Computed values

Rb2Pt3S4 [Fmmm], p-type carriers / r²SCAN with spin–orbit coupling / highest power factor over relaxation time (with a coefficient of at least 100 microvolt per K, 300 K) 6.9 ×10¹⁰ W/(m K² s)
La2ScTaO7 [Imma], conduction electrons / HSE06 with spin–orbit coupling / highest power factor over relaxation time (300 K) 11 ×10¹⁰ W/(m K² s) / highest power factor over relaxation time (600 K) 19 ×10¹⁰ W/(m K² s) / highest power factor over relaxation time (900 K) 22 ×10¹⁰ W/(m K² s)
Ba2Sn [Pnma], electrons / r²SCAN with spin–orbit coupling (remark: The undoped crystal's own electrons and holes change the coefficient by 10 μV/K or more up to 10¹⁹ per cm³ at 600 K and up to 10¹⁹ at 900 K, and the second set's often at heavier doping and lower temperature too. Those values hang on the gap, and on giving electrons and holes the same relaxation time. r2SCAN usually makes a gap too narrow. HSE06 gives these bands a gap of 0.38 eV) / highest power factor over relaxation time (with a coefficient of at least 100 microvolt per K, 300 K) 2.3 ×10¹⁰ W/(m K² s) / highest power factor over relaxation time (with a coefficient of at least 100 microvolt per K, 600 K) 7.0 ×10¹⁰ W/(m K² s)
SrLa3MgAlO8 [Amm2], p-type carriers / HSE06 with spin–orbit coupling / highest power factor over relaxation time (300 K) 20 ×10¹⁰ W/(m K² s) / highest power factor over relaxation time (600 K) 40 ×10¹⁰ W/(m K² s) / highest power factor over relaxation time (900 K) 52 ×10¹⁰ W/(m K² s)
InAlSnF6 [Cm], conduction electrons / HSE06 with spin–orbit coupling / highest power factor over relaxation time (300 K) 9.7 ×10¹⁰ W/(m K² s) / highest power factor over relaxation time (600 K) 29 ×10¹⁰ W/(m K² s) / highest power factor over relaxation time (900 K) 47 ×10¹⁰ W/(m K² s)
CdSb2O6 [P-31m], electrons / r²SCAN with spin–orbit coupling / highest power factor over relaxation time (300 K) 2.1 ×10¹⁰ W/(m K² s) / highest power factor over relaxation time (600 K) 5.9 ×10¹⁰ W/(m K² s) / highest power factor over relaxation time (900 K) 11 ×10¹⁰ W/(m K² s)
PtSi3As2 [P1], electrons / r²SCAN with spin–orbit coupling (remark: The undoped crystal's own electrons and holes change the coefficient by 10 μV/K or more up to 10¹⁸ per cm³ at 600 K and up to 10¹⁹ at 900 K, and the second set's often at heavier doping and lower temperature too. Those values hang on the gap, and on giving electrons and holes the same relaxation time. r2SCAN usually makes a gap too narrow. HSE06 gives these bands a gap of 0.76 eV) / highest power factor over relaxation time (with a coefficient of at least 100 microvolt per K, 300 K) 12 ×10¹⁰ W/(m K² s)
LaVO4 [P4/nbm], conduction electrons / r²SCAN with spin–orbit coupling / highest power factor over relaxation time (300 K) 12 ×10¹⁰ W/(m K² s) / highest power factor over relaxation time (600 K) 27 ×10¹⁰ W/(m K² s) / highest power factor over relaxation time (900 K) 34 ×10¹⁰ W/(m K² s)
barite-type BaBeF4, p-type carriers / HSE06 with spin–orbit coupling (remark: The holes are so heavy that they may hop rather than move in bands, which the calculation assumes) / highest power factor over relaxation time (300 K) 9.3 ×10¹⁰ W/(m K² s) / highest power factor over relaxation time (600 K) 11 ×10¹⁰ W/(m K² s) / highest power factor over relaxation time (900 K) 11 ×10¹⁰ W/(m K² s)
Cu2ZnSnS4 [I-4], p-type carriers / r²SCAN with spin–orbit coupling (remark: The undoped crystal's own electrons and holes change the coefficient by 10 μV/K or more up to 10¹⁸ per cm³ at 600 K and up to 10¹⁹ at 900 K, and the second set's often at heavier doping and lower temperature too. Those values, of which some even have their sign reversed, hang on the gap, and on giving electrons and holes the same relaxation time. r2SCAN usually makes a gap too narrow. HSE06 gives these bands a gap of 1.32 eV) / highest power factor over relaxation time (300 K) 17 ×10¹⁰ W/(m K² s) / highest power factor over relaxation time (600 K) 46 ×10¹⁰ W/(m K² s) / highest power factor over relaxation time (900 K) 69 ×10¹⁰ W/(m K² s)
RbLaO2 [R-3m], conduction electrons / r²SCAN with spin–orbit coupling / highest power factor over relaxation time (300 K) 11 ×10¹⁰ W/(m K² s) / highest power factor over relaxation time (600 K) 32 ×10¹⁰ W/(m K² s) / highest power factor over relaxation time (900 K) 60 ×10¹⁰ W/(m K² s)
La2OSeF2 [R-3m], holes / r²SCAN with spin–orbit coupling / highest power factor over relaxation time (with a coefficient of at least 100 microvolt per K, 600 K) 13 ×10¹⁰ W/(m K² s)
GeO [Pbcm], conduction electrons / HSE06 with spin–orbit coupling / highest power factor over relaxation time (300 K) 12 ×10¹⁰ W/(m K² s) / highest power factor over relaxation time (600 K) 38 ×10¹⁰ W/(m K² s) / highest power factor over relaxation time (900 K) 70 ×10¹⁰ W/(m K² s)
SrPtSi [P2_13], p-type carriers / HSE06 with spin–orbit coupling / highest power factor over relaxation time (300 K) 0.93 ×10¹⁰ W/(m K² s) / highest power factor over relaxation time (600 K) 3.5 ×10¹⁰ W/(m K² s) / highest power factor over relaxation time (900 K) 7.3 ×10¹⁰ W/(m K² s)
Sn3GeO5 [P2_1], p-type carriers / r²SCAN with spin–orbit coupling / highest power factor over relaxation time (with a coefficient of at least 100 microvolt per K, 300 K) 3.9 ×10¹⁰ W/(m K² s)
ScSbTe3 [Pnma], p-type carriers / HSE06 with spin–orbit coupling / highest power factor over relaxation time (300 K) 6.2 ×10¹⁰ W/(m K² s) / highest power factor over relaxation time (600 K) 14 ×10¹⁰ W/(m K² s) / highest power factor over relaxation time (900 K) 20 ×10¹⁰ W/(m K² s)
CdZnS2 [I-42d], p-type carriers / r²SCAN with spin–orbit coupling / highest power factor over relaxation time (300 K) 17 ×10¹⁰ W/(m K² s) / highest power factor over relaxation time (600 K) 47 ×10¹⁰ W/(m K² s) / highest power factor over relaxation time (900 K) 80 ×10¹⁰ W/(m K² s)
BaGa2B2O7 [Cmcm], conduction electrons / r²SCAN with spin–orbit coupling / highest power factor over relaxation time (300 K) 2.8 ×10¹⁰ W/(m K² s) / highest power factor over relaxation time (600 K) 7.6 ×10¹⁰ W/(m K² s) / highest power factor over relaxation time (900 K) 14 ×10¹⁰ W/(m K² s)
AgHfVO5 [C2/c], holes / r²SCAN with spin–orbit coupling (remark: The holes are so heavy that they may hop rather than move in bands, which the calculation assumes) / highest power factor over relaxation time (300 K) 9.7 ×10¹⁰ W/(m K² s) / highest power factor over relaxation time (600 K) 9.8 ×10¹⁰ W/(m K² s) / highest power factor over relaxation time (900 K) 8.4 ×10¹⁰ W/(m K² s)
CaCrO4 [Cmcm], electrons / r²SCAN with spin–orbit coupling / highest power factor over relaxation time (300 K) 17 ×10¹⁰ W/(m K² s) / highest power factor over relaxation time (600 K) 21 ×10¹⁰ W/(m K² s) / highest power factor over relaxation time (900 K) 19 ×10¹⁰ W/(m K² s)
AgPt2S4 [P2/m], p-type carriers / r²SCAN with spin–orbit coupling (remark: The undoped crystal's own electrons and holes change the coefficient by 10 μV/K or more up to 10¹⁸ per cm³ at 600 K and up to 10¹⁹ at 900 K, and the second set's often at heavier doping and lower temperature too. Those values, of which some even have their sign reversed, hang on the gap, and on giving electrons and holes the same relaxation time. r2SCAN usually makes a gap too narrow. HSE06 gives these bands a gap of 1.12 eV) / highest power factor over relaxation time (300 K) 5.0 ×10¹⁰ W/(m K² s) / highest power factor over relaxation time (600 K) 12 ×10¹⁰ W/(m K² s) / highest power factor over relaxation time (900 K) 17 ×10¹⁰ W/(m K² s)
Ba2ZrSe2S2 [I4/mmm], holes / r²SCAN with spin–orbit coupling (remark: The undoped crystal's own electrons and holes change the coefficient by 10 μV/K or more up to 10¹⁸ per cm³ at 600 K and up to 10¹⁹ at 900 K, and the second set's often at heavier doping and lower temperature too. Those values, of which some even have their sign reversed, hang on the gap, and on giving electrons and holes the same relaxation time. r2SCAN usually makes a gap too narrow. HSE06 gives these bands a gap of 1.03 eV) / highest power factor over relaxation time (300 K) 17 ×10¹⁰ W/(m K² s) / highest power factor over relaxation time (600 K) 35 ×10¹⁰ W/(m K² s) / highest power factor over relaxation time (900 K) 43 ×10¹⁰ W/(m K² s)
Ge3Te2Se [P-3m1], conduction electrons / r²SCAN with spin–orbit coupling (remark: The undoped crystal's own electrons and holes change the coefficient by 10 μV/K or more up to 10¹⁸ per cm³ at 300 K, up to 10¹⁹ at 600 K and up to 10²⁰ at 900 K, and the second set's often at heavier doping and lower temperature too. Those values, of which some even have their sign reversed, hang on the gap, and on giving electrons and holes the same relaxation time. r2SCAN usually makes a gap too narrow. HSE06 gives these bands a gap of 0.29 eV) / highest power factor over relaxation time (300 K) 83 ×10¹⁰ W/(m K² s) / highest power factor over relaxation time (600 K) 260 ×10¹⁰ W/(m K² s) / highest power factor over relaxation time (900 K) 420 ×10¹⁰ W/(m K² s)
gamma-Si3N4, p-type carriers / r²SCAN with spin–orbit coupling / highest power factor over relaxation time (300 K) 60 ×10¹⁰ W/(m K² s) / highest power factor over relaxation time (600 K) 120 ×10¹⁰ W/(m K² s) / highest power factor over relaxation time (900 K) 150 ×10¹⁰ W/(m K² s)
Ba2CuScO4 [P4/mmm], conduction electrons / r²SCAN with spin–orbit coupling / highest power factor over relaxation time (300 K) 11 ×10¹⁰ W/(m K² s) / highest power factor over relaxation time (600 K) 28 ×10¹⁰ W/(m K² s) / highest power factor over relaxation time (900 K) 42 ×10¹⁰ W/(m K² s)
BaCdAsF [P4/nmm], conduction electrons / r²SCAN with spin–orbit coupling / highest power factor over relaxation time (300 K) 3.6 ×10¹⁰ W/(m K² s) / highest power factor over relaxation time (600 K) 9.5 ×10¹⁰ W/(m K² s) / highest power factor over relaxation time (900 K) 21 ×10¹⁰ W/(m K² s)
BaNbF7 [P2_1/m], p-type carriers / HSE06 with spin–orbit coupling (remark: The holes are so heavy that they may hop rather than move in bands, which the calculation assumes) / highest power factor over relaxation time (300 K) 9.0 ×10¹⁰ W/(m K² s) / highest power factor over relaxation time (600 K) 11 ×10¹⁰ W/(m K² s) / highest power factor over relaxation time (900 K) 10 ×10¹⁰ W/(m K² s)
CaGaB3O7 [Cmme], holes / r²SCAN with spin–orbit coupling / highest power factor over relaxation time (300 K) 16 ×10¹⁰ W/(m K² s) / highest power factor over relaxation time (600 K) 28 ×10¹⁰ W/(m K² s) / highest power factor over relaxation time (900 K) 33 ×10¹⁰ W/(m K² s)
BaYAuTe2Se [Cmcm], p-type carriers / HSE06 with spin–orbit coupling / highest power factor over relaxation time (with a coefficient of at least 100 microvolt per K, 300 K) 2.5 ×10¹⁰ W/(m K² s) / highest power factor over relaxation time (with a coefficient of at least 100 microvolt per K, 600 K) 9.5 ×10¹⁰ W/(m K² s)
Ag2Ga2Te3Se [C2], conduction electrons / HSE06 with spin–orbit coupling / highest power factor over relaxation time (300 K) 1.2 ×10¹⁰ W/(m K² s) / highest power factor over relaxation time (600 K) 3.8 ×10¹⁰ W/(m K² s) / highest power factor over relaxation time (900 K) 11 ×10¹⁰ W/(m K² s)
Ge2TeSe [Pm], conduction electrons / HSE06 with spin–orbit coupling / highest power factor over relaxation time (300 K) 5.9 ×10¹⁰ W/(m K² s) / highest power factor over relaxation time (600 K) 27 ×10¹⁰ W/(m K² s) / highest power factor over relaxation time (900 K) 64 ×10¹⁰ W/(m K² s)
Ba4Nb2TeO12 [R3m], holes / r²SCAN with spin–orbit coupling (remark: The holes are so heavy that they may hop rather than move in bands, which the calculation assumes) / highest power factor over relaxation time (300 K) 21 ×10¹⁰ W/(m K² s) / highest power factor over relaxation time (600 K) 25 ×10¹⁰ W/(m K² s) / highest power factor over relaxation time (900 K) 23 ×10¹⁰ W/(m K² s)